DFT results

| Formula | Space group | Functional | Result |
|---|---|---|---|
| orthorhombic In5Ga3 | Fmmm, orthorhombic | DFT-HSE06 | volume of the conventional unit cell 759.7 Å³; number of formula units Z 4 |
| triclinic CoF2·2H2O | P-1, triclinic | r²SCAN+U+rVV10 | unit cell volume (9 atoms) 72.90 Å³ |
| L12 TiPt3 | Pm-3m, cubic | DFT-PBEsol | unit-cell volume 59.30 Å³; number of atoms in the cell 4; volume per atom 14.82 Å³ |
| orthorhombic TaSi | Cmme, orthorhombic | DFT-r2SCAN | volume of the unit cell 615.2 Å³; number of formula units Z 20; volume per atom 15.38 Å³ |
| MgRh2Tl | Fm-3m | DFT-r2SCAN | unit-cell volume 258.1 Å³; number of formula units Z 4 |
| trigonal MgBeZnTe3 | P3m1, trigonal | DFT-r2SCAN | volume of the conventional unit cell 169.3 Å³; number of atoms in the cell 6; volume per atom 28.21 Å³ |
| orthorhombic Al(C2N3)(CN2) | Cmcm, orthorhombic | r²SCAN+rVV10 | unit-cell volume 410.4 Å³; number of atoms in the cell 36; volume per atom 11.40 Å³ |
| cubic Ni2AgSn | F-43m, cubic | MACE-MPA-0 (machine-learned potential) | conventional cell volume 240.9 Å³; number of formula units Z 4 |